Y5Pd4Pt (P4/mmm, tetragonal)
functional: r²SCAN
electrons per atom (filled shells, Y 4d): 2.0
band centre from the Fermi level (filled shells, Y 4d): -2.58 eV
electrons per atom (filled shells, Pd 4d): 9.3
band centre from the Fermi level (filled shells, Pd 4d): -3.42 eV
electrons per atom (filled shells, Pt 5d): 9.0
band centre from the Fermi level (filled shells, Pt 5d): -3.56 eV

Na2MnGe2Se6 (I4/mcm, tetragonal)
functional: r²SCAN
formation energy: -0.75 eV per atom